When tetragonal Hf3Pd4Bi2Sb2 (I-42m, no. 121) (temperature: 300 K) is calculated with DFT-r2SCAN, the lattice thermal conductivity (a) is 6.0 W/(m K), the lattice thermal conductivity (b) is 6.0 W/(m K) and the lattice thermal conductivity (c) is 5.7 W/(m K).

We ran DFT-r2SCAN on orthorhombic Sr2NbWN5 (Cmc21, no. 36) (temperature: 300 K) and found that its lattice thermal conductivity (a) is 8.4 W/(m K), its lattice thermal conductivity (b) is 2.1 W/(m K) and its lattice thermal conductivity (c) is 2.7 W/(m K).

When triclinic BaCrSn2F8 (P-1, no. 2) (temperature: 300 K) is calculated with r2SCAN+U+rVV10, the lattice thermal conductivity (a) is 1.6 W/(m K), the lattice thermal conductivity (b) is 1.3 W/(m K) and the lattice thermal conductivity (c) is 1.4 W/(m K).

We ran r2SCAN+rVV10 on rhombohedral Sr4Se3S (R-3m, no. 166) (temperature: 300 K) and found that its lattice thermal conductivity (a) is 9.1 W/(m K), its lattice thermal conductivity (b) is 9.1 W/(m K) and its lattice thermal conductivity (c) is 8.3 W/(m K).

We ran r2SCAN+rVV10 on NbSe2Cl2 (P-1) (at 300 K) and found that its lattice thermal conductivity is 4.6 W/(m K), its isotopically pure lattice thermal conductivity is 4.7 W/(m K), its lattice thermal conductivity in 100 nm grains is 2.8 W/(m K), its lattice thermal diffusivity is 2.9 mm²/s, its isochoric heat capacity is 1.61 MJ/(m³ K) and its heat capacity weighted anharmonic linewidth percent of frequency is 1.4.

When cubic perovskite RbUO3 (temperature: 300 K) is calculated with r2SCAN+U, the lattice thermal conductivity is 8.6 W/(m K), the isotopically pure lattice thermal conductivity is 8.7 W/(m K), the lattice thermal conductivity in 100 nm grains is 6.9 W/(m K), the lattice thermal diffusivity is 3.9 mm²/s, the isochoric heat capacity is 2.22 MJ/(m³ K) and the heat capacity weighted anharmonic linewidth percent of frequency is 2.1.

We ran DFT-r2SCAN on cubic MgTiIrGa (F-43m, no. 216) (temperature: 600 K) and found that its lattice thermal conductivity is 4.1 W/(m K), its isotopically pure lattice thermal conductivity is 4.1 W/(m K), its lattice thermal conductivity in 100 nm grains is 3.4 W/(m K), its lattice thermal diffusivity is 1.5 mm²/s, its isochoric heat capacity is 2.71 MJ/(m³ K) and its heat capacity weighted anharmonic linewidth percent of frequency is 2.3.

When rhombohedral Sr3YbRhO6 (R-3c, no. 167) (temperature: 600 K) is calculated with DFT-r2SCAN, the lattice thermal conductivity (a) is 2.2 W/(m K), the lattice thermal conductivity (b) is 2.2 W/(m K) and the lattice thermal conductivity (c) is 3.8 W/(m K).

In the lab, MgCO3 (R-3c) shows a thermal conductivity of 5.83 W/(m K) (magnesite, polycrystal, 298 K). We ran DFT-r2SCAN on magnesite (magnesium carbonate) (temperature: 300 K) and found that its lattice thermal conductivity is 18 W/(m K), its isotopically pure lattice thermal conductivity is 18 W/(m K), its lattice thermal conductivity in 100 nm grains is 14 W/(m K), its lattice thermal diffusivity is 6.7 mm²/s, its isochoric heat capacity is 2.66 MJ/(m³ K) and its heat capacity weighted anharmonic linewidth percent of frequency is 0.95.

We ran DFT-r2SCAN on orthorhombic gallium vanadate (Cmcm, no. 63) (temperature: 600 K) and found that its lattice thermal conductivity is 6.0 W/(m K), its isotopically pure lattice thermal conductivity is 6.1 W/(m K), its lattice thermal conductivity in 100 nm grains is 4.5 W/(m K), its lattice thermal diffusivity is 1.9 mm²/s, its isochoric heat capacity is 3.26 MJ/(m³ K) and its heat capacity weighted anharmonic linewidth percent of frequency is 3.7.

When monoclinic Ca4FeO5 (C2/m, no. 12) (temperature: 300 K) is calculated with r2SCAN+U, the lattice thermal conductivity (a) is 7.0 W/(m K), the lattice thermal conductivity (b) is 7.9 W/(m K) and the lattice thermal conductivity (c) is 7.0 W/(m K).

We ran DFT-r2SCAN on PbCu3V2O8Cl2 (Ibam) (at 300 K) and found that its lattice thermal conductivity (a) is 1.6 W/(m K), its lattice thermal conductivity (b) is 1.1 W/(m K) and its lattice thermal conductivity (c) is 1.8 W/(m K).

When trigonal BaSrV4N8 (P-31m, no. 162) (temperature: 300 K) is calculated with DFT-r2SCAN, the lattice thermal conductivity is 5.6 W/(m K), the isotopically pure lattice thermal conductivity is 5.6 W/(m K), the lattice thermal conductivity in 100 nm grains is 3.8 W/(m K), the lattice thermal diffusivity is 2.7 mm²/s, the isochoric heat capacity is 2.04 MJ/(m³ K) and the heat capacity weighted anharmonic linewidth percent of frequency is 1.3.

We ran DFT-r2SCAN on monoclinic copper uranate (P21/c, no. 14) (temperature: 300 K) and found that its lattice thermal conductivity (a) is 9.4 W/(m K), its lattice thermal conductivity (b) is 7.5 W/(m K) and its lattice thermal conductivity (c) is 7.4 W/(m K).

We ran r2SCAN+rVV10 on monoclinic KBiGeS4 (P21/c, no. 14) (temperature: 300 K) and found that its lattice thermal conductivity is 0.51 W/(m K), its isotopically pure lattice thermal conductivity is 0.51 W/(m K), its lattice thermal conductivity in 100 nm grains is 0.46 W/(m K), its lattice thermal diffusivity is 0.35 mm²/s, its isochoric heat capacity is 1.47 MJ/(m³ K) and its heat capacity weighted anharmonic linewidth percent of frequency is 7.4.

We ran DFT-r2SCAN on rhombohedral KZn4Sb3O12 (R3, no. 146) (temperature: 600 K) and found that its lattice thermal conductivity is 2.7 W/(m K), its isotopically pure lattice thermal conductivity is 2.7 W/(m K), its lattice thermal conductivity in 100 nm grains is 2.0 W/(m K), its lattice thermal diffusivity is 0.89 mm²/s, its isochoric heat capacity is 3.06 MJ/(m³ K) and its heat capacity weighted anharmonic linewidth percent of frequency is 3.3.